| formula | symmetry | theory | result |
|---|---|---|---|
| SnBiO2Br | Fmm2 | r2SCAN meta-GGA | volume of the conventional unit cell (Z = 12) 1192 Å³ |
| manganese platinum phosphide (MnPtP) | P-62m | MACE-MPA-0 (machine-learned potential) | volume of the conventional unit cell 130.1 Å³; number of atoms in the cell 9; volume per atom 14.46 Å³ |
| Nb-V-Cr-Co compound Nb3VCr2Co2 | Cmmm | r2SCAN meta-GGA | volume of the conventional unit cell 437.9 Å³; number of atoms in the cell 32 |
| rhombohedral LaGaO3 | R-3c | r2SCAN meta-GGA | volume of the conventional unit cell (hexagonal axes, 30 atoms) 354.9 Å³ |
| indium aluminum oxide (InAlO3) | R3c | MACE-MPA-0 (machine-learned potential) | volume of the conventional unit cell (hexagonal axes, Z = 6) 316.6 Å³ |
| Zr-Ga compound ZrGa2 | Fd-3m | r2SCAN meta-GGA | volume of the conventional unit cell (24 atoms) 407.5 Å³ |
| Sc-Mg-Ir-In compound Sc5Mg2Ir2In | P4/mbm | r2SCAN meta-GGA | volume of the conventional unit cell (Z = 2) 443.8 Å³ |
| Sn6As3I2Cl | C2/m | DFT (PBE) | volume of the conventional unit cell (Z = 2) 732.6 Å³ |
| Be4SiGe3P2Sb2As4 | P1 | MACE-MPA-0 (machine-learned potential) | volume of the conventional unit cell 328.4 Å³; number of formula units Z 1 |
| CuMn2F6 | P21/c | r²SCAN+U | volume of the conventional unit cell 224.3 Å³; number of formula units Z 2 |
| barium strontium tungsten oxide (BaSrW2O8) | I-4 | r²SCAN+rVV10 | volume of the conventional unit cell 371.2 Å³; number of formula units Z 2 |
| copper indium aluminum selenide (Cu2InAlSe4) | I-4 | DFT (PBEsol) | volume of the conventional unit cell (16 atoms) 363.2 Å³ |
| Ga2Ge3Bi5 | P21/m | r²SCAN+rVV10 | volume of the conventional unit cell (Z = 4) 1187 Å³ |
| hafnium telluride (Hf3Te4) | P63/m | r²SCAN+rVV10 | volume of the conventional unit cell 402.5 Å³; number of formula units Z 2 |
| monoclinic sodium manganese(III) oxide | - | r²SCAN+U | volume of the conventional unit cell (8 atoms) 86.32 Å³; volume per atom 10.79 Å³ |
| titanium iridium silicide (Ti2IrSi3) | P4/mmm | TM | volume of the conventional unit cell 82.96 Å³; number of atoms in the cell 6; volume per atom 13.83 Å³ |
| In2PAs | P-4m2 | DFT (PBE) | volume of the conventional unit cell 226.1 Å³; number of formula units Z 2 |
| LiNiGa2 | Fm-3m | DFT (PBE) | volume of the conventional unit cell (Z = 4) 207.5 Å³ |
| V-Mo-Ni compound VMoNi14 | Imm2 | r²SCAN+rVV10 | volume of the conventional unit cell (32 atoms) 342.8 Å³ |
| Ni-Ru compound NiRu8 | I4/mmm | PET-OMat-S (machine-learned potential) | volume of the conventional unit cell (Z = 2) 243.5 Å³ |
| indium zirconium nitride (InZr2N2) | P4/nmm | HSEsol | volume of the conventional unit cell (10 atoms) 154.0 Å³ |
| YPtAuAg | I-4m2 | PET-OMat-S (machine-learned potential) | volume of the conventional unit cell (8 atoms) 152.6 Å³ |
| Mn-Rh-In compound MnRh2In | R-3m | rMS-RPBEl | volume of the conventional unit cell (hexagonal axes) 183.6 Å³; number of formula units Z 3 |
| Cu2PtNiSr4P4 | Imm2 | GAM | volume of the conventional unit cell (24 atoms) 509.1 Å³ |